Ca2PdO4 [Fd-3m]; PBEsol+DMFT; electronic specific heat coefficient 63.483 mJ/(mol K²)
TaTiSi [P-62m]; PBEsol+DMFT; electronic specific heat coefficient 4.386 mJ/(mol K²)
MoVS4 [Cm]; PBEsol+DMFT; electronic specific heat coefficient 7.338 mJ/(mol K²)
Ni5Sn [C2/m]; PBEsol+DMFT; electronic specific heat coefficient 23.532 mJ/(mol K²)
SrNbO2 [R-3m]; PBEsol+DMFT; electronic specific heat coefficient 5.228 mJ/(mol K²)
RuIrNi4Al2C [P4/mmm]; PBEsol+DMFT; electronic specific heat coefficient 17.721 mJ/(mol K²)
Ti4C3 [I4/mmm]; PBEsol+DMFT; electronic specific heat coefficient 6.580 mJ/(mol K²)
HfV2Ga4 [I4/mmm]; PBEsol+DMFT; electronic specific heat coefficient 6.342 mJ/(mol K²)
vanadium disulfide (VS2) [P-3m1], in the SeS2 lattice; PBEsol+DMFT; electronic specific heat coefficient 44.67 mJ/(mol K²)
TiW2NbO8 [Cmm2]; PBEsol+DMFT; electronic specific heat coefficient 14.47 mJ/(mol K²)
Ti4MnAu3 [P4/mmm]; PBEsol+DMFT; electronic specific heat coefficient 26.704 mJ/(mol K²)
B20 manganese monosilicide (MnSi), +0.5% biaxial strain parallel to (110); PBEsol+DMFT; electronic specific heat coefficient 11.188 mJ/(mol K²); vs measured: unstrained MnSi (B20, P213): Sommerfeld coefficient 36 mJ/(mol K²) (helical magnetic state)
Ta2NbAl9 [Fmmm]; PBEsol+DMFT; electronic specific heat coefficient 4.38 mJ/(mol K²)
RhPd4Zn5 [P4/mmm]; PBEsol+DMFT; electronic specific heat coefficient 6.60 mJ/(mol K²)
Co8Pt [I4/mmm], on the lattice of Co8Ni; PBEsol+DMFT; electronic specific heat coefficient 104.04 mJ/(mol K²)
Ni2Te3 [R-3]; PBEsol+DMFT; electronic specific heat coefficient 7.250 mJ/(mol K²)